First-principles data

actinium gold silicide (AcAu$_{3}$Si) (space group I4mm) was studied in r²SCAN, where its cell volume V (Z = 2) equals 219.1 Å³ and its volume per atom equals 21.91 Å³.
indium tungsten oxide (In$_{6}$WO$_{12}$) (space group R$\bar{3}$) was studied in r2SCAN+D3(BJ)-ATM, where its volume of the unit cell (hexagonal axes, 57 atoms) equals 698.1 Å³.
Nb$_{2}$CAl MAX phase was studied in AM05, where its unit cell volume (8 atoms) equals 115.1 Å³.
Within GGA-PBEsol, PbSnO3 (space group R-3) is found to have a cell volume (hexagonal axes, 30 atoms) of 494.3 Å³.
Pb$_{2}$Cd$_{6}$Se$_{4}$Te$_{3}$S (space group Fmm2) was studied in HSE, where its unit cell volume equals 2132 Å³, its number of formula units Z equals 4 and its volume per atom equals 33.31 Å³.
BaCu6P4 (space group I4/mmm) was studied in r²SCAN, where its unit cell volume equals 355.5 Å³, its number of atoms in the cell equals 22 and its volume per atom equals 16.16 Å³.
intermetallic MnCo$_{3}$ (space group Pm$\bar{3}$m) was studied in DFT-LDA, where its unit cell volume (Z = 1) equals 39.15 Å³ and its volume per atom equals 9.788 Å³.
intermetallic Pd$_{4}$Cd$_{5}$ (space group C2/m) was studied in GGA-PBEsol, where its volume of the conventional unit cell (Z = 2) equals 302.8 Å³ and its volume per atom equals 16.82 Å³.
Rb$_{4}$KAgTe$_{2}$H$_{2}$ (space group I4/mmm) was studied in r2SCAN+rVV10, where its cell volume V equals 615.8 Å³ and its number of formula units Z equals 2.
titanium vanadium molybdenum silicide (Ti$_{2}$VMoSi$_{8}$) (space group C222) was studied in PET-OMat-S (machine-learned potential), where its cell volume equals 327.3 Å³ and its number of formula units Z equals 2.
La4Se3S (space group Pm-3m) was studied in r²SCAN, where its conventional cell volume equals 222.1 Å³ and its number of formula units Z equals 1.
Within GGA-PBEsol, SnGe$_{2}$Se$_{3}$ (space group Cm) is found to have a volume of the unit cell of 280.9 Å³ and a number of formula units Z of 2.
BiSbTe$_{3}$ (space group R3m) was studied in PBE+D3(BJ), where its volume of the conventional unit cell (hexagonal axes) equals 484.9 Å³ and its number of formula units Z equals 3.
Within GGA-PBE, Mn2Ir5GeP2 (space group Pbam) is found to have a cell volume V (20 atoms) of 292.0 Å³.
Within optB88-vdW, strontium monosilicide (space group R$\bar{3}$m) is found to have a unit cell volume (hexagonal axes, 12 atoms) of 361.4 Å³.
aluminum diboride (space group P6/mmm) was studied in GGA-PBEsol, where its unit cell volume equals 25.34 Å³ and its number of atoms in the cell equals 3.
Within PET-OMAD-S (machine-learned potential), Heusler LiPd$_{2}$Ge is found to have a unit cell volume of 213.8 Å³ and a number of formula units Z of 4.
Within PBE+U, europium copper aluminum fluoride (EuCuAlF$_{6}$) (space group P$\bar{3}$1c) is found to have a unit-cell volume of 261.9 Å³, a number of formula units Z of 2 and a volume per atom of 14.55 Å³.
paramontroseite VO2 (space group Pnma) was studied in r2SCAN+U, where its unit cell volume equals 128.2 Å³ and its number of atoms in the cell equals 12.
Within DFT-LDA, intermetallic WCu$_{2}$In (space group P4/mmm) is found to have a unit cell volume of 56.60 Å³ and a number of atoms in the cell of 4.
intermetallic Nb$_{2}$Fe$_{3}$Al (space group P4/mmm) was studied in WC, where its unit cell volume equals 79.26 Å³ and its number of formula units Z equals 1.
Within GGA-PBE, niobium silicide (Nb$_{3}$Si) (space group I$\bar{4}$) is found to have a volume of the unit cell of 548.5 Å³ and a number of formula units Z of 8.
Within BEEF-vdW, LiGaO2 (space group Pna21) is found to have a volume of the conventional unit cell of 180.2 Å³ and a number of formula units Z of 4.
Within Stillinger-Weber (force field), ordered ZnTe0.25S0.25Se0.5 (space group Pm, No. 6) is found to have a unit cell volume of 188.7 Å³ and a number of atoms in the cell of 8.
intermetallic Sr$_{2}$PtAu$_{3}$Ga$_{4}$ (space group P$\bar{4}$m2) was studied in r²SCAN, where its cell volume equals 209.7 Å³ and its number of atoms in the cell equals 10.
Cd$_{4}$SeTe$_{3}$ (space group P$\bar{4}$m2) was studied in r²SCAN, where its unit cell volume (8 atoms) equals 268.7 Å³ and its volume per atom equals 33.59 Å³.
CuSbTe$_{3}$ (space group P2$_{1}$/m) was studied in r2SCAN+rVV10, where its volume of the unit cell (Z = 2) equals 284.9 Å³.
LiAcTeF$_{2}$ (space group R$\bar{3}$m) was studied in HSE, where its cell volume V (hexagonal axes) equals 609.6 Å³ and its number of formula units Z equals 6.
Within PET-MAD-S 1.6 (machine-learned potential), zinc zirconium titanium nitride (Zn$_{2}$ZrTiN$_{4}$) (space group P2/m) is found to have a unit cell volume of 84.57 Å³ and a number of atoms in the cell of 8.
Within r2SCAN+rVV10, NiTeI$_{6}$ (space group R3) is found to have a conventional cell volume (hexagonal axes, 24 atoms) of 886.3 Å³.
Within mBEEF, tantalum vanadium germanide (TaVGe) (space group P4/nmm) is found to have a conventional cell volume (Z = 2) of 89.03 Å³ and a volume per atom of 14.84 Å³.
Within GGA-PBEsol, intermetallic K$_{6}$MgBi$_{3}$ (space group P6$_{3}$/mmc) is found to have a volume of the unit cell (20 atoms) of 799.2 Å³.